First-principles data

formula & symmetry & functional & remark & result \\
\hline
Mg2N2S & C2/m & PET-OMat-S (machine-learned potential) & - & conventional cell volume (10 atoms) 135.5 Å³ \\
Nb2Ir2BeGa2 intermetallic & I-42d & DFT (PBE) & - & unit cell volume (Z = 4) 445.2 Å³; volume per atom 15.90 Å³ \\
La9Rh2Te7 & Immm & r2SCAN+rVV10 & - & unit cell volume (36 atoms) 1171 Å³ \\
MoPt3 intermetallic & Pmmn & DFT (r2SCAN) & - & cell volume 121.6 Å³; number of atoms in the cell 8 \\
1T-HfS2 & P-3m1 & PET-OMat-S+D3(BJ) (machine-learned potential) & - & conventional cell volume 64.49 Å³; number of formula units Z 1 \\
GeGa2Te4 & I-4m2 & DFT (PBE) & - & cell volume V 390.8 Å³; number of atoms in the cell 14; volume per atom 27.91 Å³ \\
V4IrNi3 intermetallic & R-3m & DFT (r2SCAN) & doubtful & volume of the unit cell (hexagonal axes) 301.8 Å³; number of atoms in the cell 24 \\
LiBC & P6_3/mmc & DFT (r2SCAN) & - & volume of the conventional unit cell 45.54 Å³; number of atoms in the cell 6 \\